Computed values

Calculations on trigonal RbBaSrPt (P3m1) with r2SCAN+rVV10 yield a cell volume of 202.6 Å³ and a number of formula units Z of 1.
Calculations on hexagonal Cs<sub>2</sub>AlH<sub>3</sub> (P6<sub>3</sub>mc) with DFT-r2SCAN yield a volume of the unit cell of 327.5 Å³ and a number of atoms in the cell of 12.
Calculations on rhombohedral PdRu<sub>6</sub> (R-3m) with GFN1-xTB (tight binding) yield a cell volume (hexagonal axes) of 302.8 Å³ and a number of atoms in the cell of 21.
With DFT-PBEsol, we obtain for orthorhombic V<sub>4</sub>AlB<sub>5</sub> (Amm2) a unit cell volume (20 atoms) of 188.6 Å³ and a volume per atom of 9.431 Å³.
Calculations on rhombohedral Pu<sub>2</sub>Zn<sub>3</sub>Ga (R-3m) with DFT-r2SCAN yield a volume of the unit cell (hexagonal axes) of 341.2 Å³ and a number of atoms in the cell of 18.
Calculations on tetragonal CuInBr<sub>4</sub> (I-4) with DFT-PBE yield a unit cell volume (12 atoms) of 440.2 Å³.
With DFT-PBEsol, we obtain for orthorhombic LaLuPt<sub>2</sub> (Amm2) a volume of the unit cell of 178.4 Å³ and a number of atoms in the cell of 8.
With r2SCAN+rVV10, we obtain for trigonal NiPt<sub>3</sub>O<sub>8</sub> (P-3m1) a volume of the conventional unit cell of 132.2 Å³ and a number of atoms in the cell of 12.
Calculations on cubic HfRuBi (F-43m) with DFT-r2SCAN yield a unit cell volume (Z = 4) of 261.8 Å³.
With PET-MAD-S 1.6+D3(BJ) (machine-learned potential), we obtain for trigonal Rb<sub>2</sub>PdC<sub>2</sub> (P-3m1) a cell volume V of 127.9 Å³, a number of atoms in the cell of 5 and a volume per atom of 25.59 Å³.
Calculations on tetragonal NiCuAl<sub>4</sub> (P4/mmm) with DFT (LDA) yield a volume of the conventional unit cell (Z = 1) of 90.06 Å³.
Calculations on PdNiO2 (R-3m) with r2SCAN-L yield a volume of the unit cell (hexagonal axes, 12 atoms) of 129.1 Å³.
With DFT-HSE06, we obtain for orthorhombic Mn<sub>3</sub>CoRu<sub>5</sub>Bi<sub>3</sub> (Imm2) a unit-cell volume (24 atoms) of 377.6 Å³.
Calculations on tetragonal Ba<sub>2</sub>MgZnAs<sub>4</sub> (I-4m2) with DFT-r2SCAN yield a unit cell volume of 413.5 Å³ and a number of formula units Z of 2.
With DFT-r2SCAN, we obtain for orthorhombic Be<sub>4</sub>NiO<sub>5</sub> (Pmn2<sub>1</sub>) a volume of the conventional unit cell of 148.6 Å³ and a number of atoms in the cell of 20.
With DFT-r2SCAN, we obtain for Zr3Ti3Ga2 (P-6m2) a unit cell volume (8 atoms) of 148.2 Å³.